DFT results

formula & space group & case & theory & remark & maximum zone-center phonon frequency (no LO-TO splitting) [1/cm] \\
\hline
MgO$_3$Sn & P2$_1$/m, #11 & - & hybrid DFT (HSE06) & without LO-TO splitting & 732 \\
BaGe$_2$Ni$_2$O$_7$ & I4/mmm, #139 & - & rigid-ion Morse (force field) & not the ground state; without LO-TO splitting & 737 \\
Y6P3TeSe2 & C2/m & - & hybrid DFT (HSE06) & without LO-TO splitting & 332 \\
AsLaPt & P6$_3$/mmc, #194 & - & DFT-PBEsol & without LO-TO splitting & 205 \\
As$_4$Ga$_3$In$_2$Sb & Imm2, #44 & - & PET-OMat-S (machine-learned potential) & without LO-TO splitting & 240 \\
TiMnRhGe & F-43m & -1.6% biaxial strain in the (001) plane & DFT-PBEsol & without LO-TO splitting & 277 \\
Cs$_3$RbSe$_2$ & P$\bar{4}$m2, #115 & - & DFT-PBEsol & without LO-TO splitting & 106 \\
AlInMgO$_4$ & R3m, #160 & +1% uniaxial deformation along [0001] & DFT (r2SCAN) & without LO-TO splitting & 714 \\